Calculated properties

Crystal; Symmetry; Case; Theory; Remark; Result
BaGa2As2; P2_1/c; Te-on-As substitution (Te(As)), site 4e at 0.24 0.68 0.05; r2SCAN+rVV10 with HSE06 band edges; further charges may be stable; emission linewidth at room temperature for hole capture by the -1 charge state 0.31 eV
MnNiZn; Imm2; -; DFT (r2SCAN); -; bulk modulus 134 GPa
K3YPu2Se6; C2/m; -; r2SCAN+rVV10 shifted to the HSE06 gap; -; "calculated onset energy in excess of the band gap E_g 0.21 eV; absorption threshold for vertical transitions at α = 10 μm⁻¹ 3.73 eV; coefficient of direct absorption for 589 nm light 0.00 per μm; ideal solar conversion efficiency of a 0.5 micron thick PV cell without phonon-assisted absorption 7.6 %"
ScIn3Se4Te2; Cm; -; HSEsol+SOC; -; calculated direct band gap 0.205 eV
inverse Heusler Mn2RuSn; -; -1.5% biaxial strain in the (111) plane; SevenNet-l3i5 (machine-learned potential); -; atomic volume 15 A^3/atom
ScIr6SnB; F-43m; -; DFT (r2SCAN); -; "modulus of elasticity in shear 135 GPa; Young modulus 348 GPa"
C18H18ClN3O4; P1; -; r2SCAN+rVV10; -; "average QTAIM charge of C 0.31 e; average QTAIM charge of H 0.14 e; average QTAIM charge of O -1.22 e; average QTAIM charge of N -0.99 e; average QTAIM charge of Cl -0.23 e"
CeTiAsO2; Cmcm; -; DFT (r2SCAN); -; total magnetic moment per atom 0.2 μ_B/atom
ZnAlPS; R3m; -; PET-OMAD-S (machine-learned potential); -; "elastic stiffness coefficient c44 35.64 GPa; Poisson's ratio ν_H in the Hill approximation 0.283; longitudinal wave velocity of the polycrystalline aggregate 6.341 km/s; polycrystalline transverse sound velocity 3.488 km/s; elastic-constant Debye temperature T_D 427.6 K"
Sr2Ag3Al4Sn; P-4m2; -; DFT (r2SCAN); -; "interband contribution to ε_2 at 0.5 eV 82; interband contribution to ε_2 at 0.75 eV 54; interband contribution to ε_2 at 1 eV 20; interband contribution to ε_2 at 1.25 eV 12; interband contribution to ε_2 at 1.5 eV 12; interband contribution to ε_2 at 2 eV 22"
C5H7N9; Pc; -; r2SCAN+rVV10; -; ΔE_f 0.1 eV atom⁻¹
CdSbO2Cl; C2/m; -; DFT (PBEsol); -; ΔE_f -1.2 eV atom⁻¹
NiSi; Pnma; Ti migration by the vacancy mechanism, orthorhombic, on Ni's site, paired with a vacancy of Ni; DFT (r2SCAN); The lowest form has the vacancy as far from the guest as the definition allows, so they may repel, and be kept together only by the definition; "migration energy along [0 1 0] 2.15 eV; maximum E_saddle among steps that move the dopant 0.88 eV; upper bound to the energy barrier for migration in three dimensions 2.68 eV"
Ca6GeO8; Fm-3m; -; DFT (r2SCAN); -; ΔE_f -3.0 eV atom⁻¹
TiRh4In3; I4/mmm; -; DFT (r2SCAN); -; bulk modulus 181 GPa
TlAlS2; I-4m2; -; PET-MAD-S 1.6 (machine-learned potential); -; ΔE_f -1.0 eV atom⁻¹
FrSb2Te4; P-1; -; r2SCAN+rVV10; -; Te 5p-band center vs. VBM (occupied states) -2.23 eV
YNbON2; Pmc2_1; -; DFT (r2SCAN); -; atomic volume 12 A^3/atom
ZrRu4Sn3; I4/mmm; -; DFT (r2SCAN); -; "principal EFG component V_zz at the Zr site -0.35 ×10²¹ V/m²; η of the EFG at Zr 0.00; magnitude of the Zr quadrupole coupling constant 1.51 MHz; highest-frequency Zr NQR line 0.452 MHz; principal EFG component V_zz at the Ru site 0.91 ×10²¹ V/m²; η of the EFG at Ru 0.46"
KCu2NbSe4; Ama2; Ti on Nb's site, in the growth that favours it most; r2SCAN+rVV10 with HSE06 band edges; -; defect formation energy with E_F halfway between the VBM and CBM -0.13 eV
K3Mn2I2Cl5; I4/mmm; -; hybrid DFT (HSE06); -; "calculated smallest direct band-gap energy E_g,dir 4.94 eV; calculated energy gap including spin-orbit interaction 4.66 eV"
WNi2Pt2; C2/m; -; DFT (r2SCAN); -; bulk modulus 277 GPa
La4Pd12Al; Im-3m; -; DFT (r2SCAN); -; "interband contribution to ε_2 at 3 eV 16; interband contribution to ε_2 at 5 eV 9.4"
BaSr4Ir; C2/m; -; DFT (r2SCAN); -; total magnetic moment per atom 0.1 μ_B/atom
orthorhombic Ba2ZnBi2(010)/cubic KHgF3(100); -; -; r2SCAN+rVV10 with HSE06 band edges; -; "E_v(Ba2ZnBi2) - E_v(KHgF3) 2.67 eV; E_c(Ba2ZnBi2) - E_c(KHgF3) 0.54 eV"
anatase TiO2; -; -0.8% uniaxial strain along [001]; DFT (r2SCAN); -; min. optical phonon freq. at Γ (imag. as negative) 135.0 1/cm
Ca2Au3Al4Si; P-4m2; -; DFT (r2SCAN); -; "Ca 3d projected DOS at the Fermi level (states/eV per Ca atom) 0.40; Au 5d projected DOS at the Fermi level (states/eV per Au atom) 0.090; Al 3p projected DOS at the Fermi level (states/eV per Al atom) 0.44; Si 3p projected DOS at the Fermi level (states/eV per Si atom) 0.26"
trigonal Rb2GeF6; -; -; hybrid DFT (HSE06); -; calculated electronic band gap 8.7 eV
YMgGa4; Immm; -; DFT (r2SCAN); -; atomic volume 19 A^3/atom
Mn3Fe3PdNi; Cmcm; -; DFT (PBEsol); -; "unit cell dimension a 8.038 angstrom; lattice constant b 8.086 angstrom; lattice parameter c 5.834 angstrom; mass per unit volume 8.714 g/cm^3; average nearest-neighbor distance 2.457 angstrom; minimum first-shell coordination distance d_min of Ni 2.425 angstrom"
BaSi4O9; P-6c2; interstitial Si, in the growth that favours it most; r2SCAN with HSE06 band edges; -; "E_f(q = +4, E_F = E_VBM) -5.51 eV; E_f(q = +3, E_F = E_VBM) -3.51 eV; E_f(q = +2, E_F = E_VBM) -2.06 eV; E_f(q = +1, E_F = E_VBM) 0.90 eV; E_f(q = 0, E_F = E_VBM) 5.47 eV; E_f(q = -1, E_F = E_VBM) 10.46 eV"
LaIr3Al5; Pnma; -; DFT (r2SCAN); -; "density of states at the Fermi level with spin-orbit coupling 0.42 per eV per atom; E_coh (SOC) 5.48 eV atom⁻¹"